DFT results

- Ge$_2$Mn$_2$Y (Fmmm): PBEsol conventional cell volume 322.6 Å³, number of atoms in the cell 20, volume per atom 16.13 Å³
- As$_3$In$_7$P$_2$Sb$_2$ (R3m): PET-OMAD-S+D3(BJ) (machine-learned potential) unit cell volume (hexagonal axes, 42 atoms) 1183 Å³, volume per atom 28.17 Å³
- AlN$_4$Sc$_2$Y (R3m): PET-OMAD-S (machine-learned potential) unit cell volume (hexagonal axes) 268.6 Å³, number of atoms in the cell 24, volume per atom 11.19 Å³
- CoIr2In3 (P-3m1): PET-OMat-S (machine-learned potential) cell volume V 100.5 Å³, number of formula units Z 1
- Ba8PdBi5 (I-4): r2SCAN+rVV10 volume of the unit cell 1151 Å³, number of atoms in the cell 28
- AgCa$_2$P$_2$Pd (P$\bar{6}$m2): vdW-DF-cx unit cell volume (6 atoms) 120.1 Å³
- Co$_3$Ge$_2$PtSi$_2$ (Pm): PET-MAD-S 1.6 (machine-learned potential) unit-cell volume 104.4 Å³, number of formula units Z 1, volume per atom 13.05 Å³
- KRuO3 (R-3c): r2SCAN cell volume V (hexagonal axes) 873.0 Å³, number of atoms in the cell 60, volume per atom 14.55 Å³
- C$_4$GeSi$_4$Sn (Cm): PBEsol unit-cell volume 260.3 Å³, number of atoms in the cell 20
- AgCdZr (P6$_3$/mmc): r2SCAN cell volume V 119.9 Å³, number of atoms in the cell 6
- Cu$_4$MnSe$_4$ (I$\bar{4}$2m): PBEsol conventional cell volume 334.7 Å³, number of formula units Z 2
- C$_2$TaV$_2$ (R$\bar{3}$m): r2SCAN cell volume (hexagonal axes, Z = 3) 166.1 Å³, volume per atom 11.07 Å³
- BaTaRuAs2 (I-4m2): r2SCAN unit cell volume (10 atoms) 223.9 Å³
- Hf3V3N (Fd-3m): r2SCAN+rVV10 cell volume 1724 Å³, number of atoms in the cell 112
- Al$_6$AsP$_5$ (P3m1): PBEsol unit-cell volume (12 atoms) 251.0 Å³
- Au$_4$Cd$_3$Nb$_2$ (P$\bar{3}$m1): r2SCAN unit cell volume 166.5 Å³, number of formula units Z 1
- CoNiZr$_4$ (I422): PET-OMat-S (machine-learned potential) conventional cell volume 221.2 Å³, number of formula units Z 2, volume per atom 18.43 Å³
- Mo$_2$PtS$_8$W (P$\bar{6}$m2): r2SCAN+D3(BJ)-ATM volume of the conventional unit cell 222.3 Å³, number of atoms in the cell 12
- S$_3$Sc$_6$Se$_2$ (C2/m): r2SCAN conventional cell volume 435.8 Å³, number of formula units Z 2, volume per atom 19.81 Å³
- Cl$_3$F (Cmc2$_1$): r2SCAN+rVV10 cell volume 372.3 Å³, number of atoms in the cell 16, volume per atom 23.27 Å³
- 3C-SiC (F-43m): PET-OMat-S (machine-learned potential) volume of the conventional unit cell (Z = 4) 83.78 Å³
- NbTa (P4/mmm): LDA unit-cell volume 34.91 Å³, number of formula units Z 1
- H$_6$HfPb (R$\bar{3}$m): PBE unit-cell volume (hexagonal axes) 220.1 Å³, number of atoms in the cell 24
- Mg$_3$S$_2$Se (Immm): PET-OMAD-S (machine-learned potential) conventional cell volume 220.0 Å³, number of formula units Z 2